First-principles data

| Crystal | Symmetry | Case | Method | Result |
|---|---|---|---|---|
| ordered Mg0.5Hg0.5Se | Cm | T = 300 K | r2SCAN+rVV10 | 50% quantile of the κL-weighted phonon frequency distribution 39 cm-1; 90% quantile of the κL-weighted phonon frequency distribution 178 cm-1 |
| lithium scandium diphosphate (LiScP2O7) | P2_1 | T = 300 K | DFT (r2SCAN) | 50% quantile of the κL-weighted phonon frequency distribution 57 cm-1; 90% quantile of the κL-weighted phonon frequency distribution 171 cm-1 |
| magnesium metasilicate (MgSiO3) | Pbcn | T = 300 K | DFT (r2SCAN) | 50% quantile of the κL-weighted phonon frequency distribution 110 cm-1; 90% quantile of the κL-weighted phonon frequency distribution 341 cm-1 |
| La2O2(SeO4) | C2/c | at 600 K | DFT (r2SCAN) | 50% quantile of the κL-weighted phonon frequency distribution 60 cm-1; 90% quantile of the κL-weighted phonon frequency distribution 292 cm-1 |
| BiAl2Se4 | P4/nnc | at 300 K | r2SCAN+rVV10 | 50% quantile of the κL-weighted phonon frequency distribution 28 cm-1; 90% quantile of the κL-weighted phonon frequency distribution 144 cm-1 |
| SrCu2O3 (strontium copper oxide) | Cmmm | T = 300 K | DFT (r2SCAN) | 50% quantile of the κL-weighted phonon frequency distribution 75 cm-1; 90% quantile of the κL-weighted phonon frequency distribution 244 cm-1 |
| Rb2TiP2 (rubidium titanium phosphide) | Ibam | T = 600 K | r2SCAN+rVV10 | 50% quantile of the κL-weighted phonon frequency distribution 64 cm-1; 90% quantile of the κL-weighted phonon frequency distribution 355 cm-1 |
| Gd(SeO3)Cl | Pnma | at 300 K | DFT (r2SCAN) | 50% quantile of the κL-weighted phonon frequency distribution 42 cm-1; 90% quantile of the κL-weighted phonon frequency distribution 154 cm-1 |
| CuS2O7 | P-1 | at 300 K | DFT (r2SCAN) | 50% quantile of the κL-weighted phonon frequency distribution 47 cm-1; 90% quantile of the κL-weighted phonon frequency distribution 218 cm-1 |
| hetaerolite (zinc manganese oxide) | - | T = 300 K | r2SCAN+U | 50% quantile of the κL-weighted phonon frequency distribution 73 cm-1; 90% quantile of the κL-weighted phonon frequency distribution 225 cm-1 |
| BaAs2P | C2/m | at 300 K | r2SCAN+rVV10 | 50% quantile of the κL-weighted phonon frequency distribution 41 cm-1; 90% quantile of the κL-weighted phonon frequency distribution 92 cm-1 |
| zinc aluminum selenide (ZnAl2Se4) | Fd-3m | T = 300 K | DFT (r2SCAN) | 50% quantile of the κL-weighted phonon frequency distribution 51 cm-1; 90% quantile of the κL-weighted phonon frequency distribution 124 cm-1 |
| AlB2-type yttrium diboride | - | T = 300 K | DFT (r2SCAN) | 50% quantile of the κL-weighted phonon frequency distribution 135 cm-1; 90% quantile of the κL-weighted phonon frequency distribution 209 cm-1 |
| Y3Au3Sb4 (yttrium gold antimonide) | I-43d | T = 600 K | DFT (r2SCAN) | 50% quantile of the κL-weighted phonon frequency distribution 26 cm-1; 90% quantile of the κL-weighted phonon frequency distribution 62 cm-1 |
| mixed-valence perovskite CsAuBr3 | - | T = 300 K | r2SCAN+rVV10 | 50% quantile of the κL-weighted phonon frequency distribution 25 cm-1; 90% quantile of the κL-weighted phonon frequency distribution 147 cm-1 |
| NZP-type SrTi4(PO4)6 | - | T = 300 K | DFT (r2SCAN) | 50% quantile of the κL-weighted phonon frequency distribution 122 cm-1; 90% quantile of the κL-weighted phonon frequency distribution 389 cm-1 |
| CaCuN | P42/mmc | at 600 K | DFT (r2SCAN) | 50% quantile of the κL-weighted phonon frequency distribution 123 cm-1; 90% quantile of the κL-weighted phonon frequency distribution 238 cm-1 |
| CoTaTe2 | P3m1 | at 300 K | r2SCAN+rVV10 | 50% quantile of the κL-weighted phonon frequency distribution 54 cm-1; 90% quantile of the κL-weighted phonon frequency distribution 90 cm-1 |
| Al2Te5 (aluminum telluride) | C2/m | T = 600 K | r2SCAN+rVV10 | 50% quantile of the κL-weighted phonon frequency distribution 37 cm-1; 90% quantile of the κL-weighted phonon frequency distribution 103 cm-1 |
| LaOS | Cmce | at 300 K | DFT (r2SCAN) | 50% quantile of the κL-weighted phonon frequency distribution 60 cm-1; 90% quantile of the κL-weighted phonon frequency distribution 274 cm-1 |
| KDy2Cl7 (potassium dysprosium chloride) | P2_1/c | T = 300 K | r2SCAN+rVV10 | 50% quantile of the κL-weighted phonon frequency distribution 30 cm-1; 90% quantile of the κL-weighted phonon frequency distribution 111 cm-1 |
| Cu2BeSiTe4 | I-42m | at 600 K | r2SCAN+rVV10 | 50% quantile of the κL-weighted phonon frequency distribution 38 cm-1; 90% quantile of the κL-weighted phonon frequency distribution 81 cm-1 |
| TmPtSb (thulium platinum antimonide) | F-43m | T = 300 K | DFT (r2SCAN) | 50% quantile of the κL-weighted phonon frequency distribution 57 cm-1; 90% quantile of the κL-weighted phonon frequency distribution 128 cm-1 |
| As1 B1 O5 Pb1 | P3_1 | T = 300 K | DFT (r2SCAN) | 90% quantile of the κL-weighted phonon frequency distribution 641 cm-1 |